CdRbSbBr3Cl3 (space group P1)
functional: optB88-vdW
remark: doubtful
m<sub>e</sub>*: 1.10 m_0

ZrBaO<sub>3</sub> (space group R-3, rhombohedral)
functional: LDA
m<sub>e</sub>*: 0.49 m_0

HfP2Se6 (space group R3)
functional: r²SCAN+rVV10
m<sub>e</sub>*: 1.70 m_0

In<sub>7</sub>Cl<sub>9</sub> (space group Pa-3, cubic)
functional: r²SCAN+rVV10
m<sub>e</sub>*: 1.20 m_0

ZrHfS<sub>6</sub> (space group Pm, monoclinic)
functional: r²SCAN+rVV10, without spin-orbit coupling, over all directions
m<sub>e</sub>*: 0.76 m_0

SeO2 (space group P212121)
functional: r²SCAN+D3(BJ)
remark: doubtful
m<sub>e</sub>*: 1.94 m_0

hcp Ar (space group P6<sub>3</sub>/mmc, hexagonal)
functional: rVV10
m<sub>e</sub>*: 0.54 m_0
lab value: Ar (solid, Fm-3m): electron mass = 0.45 m_e (from Wannier series of methyl iodide impurity, impurity absorption spectra)

MgPo (space group F-43m)
functional: OFR2
m<sub>e</sub>*: 0.11 m_0

Cs6Au2BrCl3 (space group C2/m)
functional: r²SCAN+rVV10
m<sub>e</sub>*: 0.74 m_0

CoRhTiGe (space group R3m, rhombohedral)
functional: PBEsol
remark: doubtful: the gap is so narrow that the bands may be inverted
m<sub>e</sub>*: 0.61 m_0

BeMgCd<sub>4</sub>Se<sub>5</sub>Te (space group Cm, monoclinic)
functional: r²SCAN+D3(BJ)
m<sub>e</sub>*: 0.15 m_0

Ca<sub>4</sub>SrO<sub>5</sub> (space group C2/m, monoclinic)
functional: r²SCAN
m<sub>e</sub>*: 0.56 m_0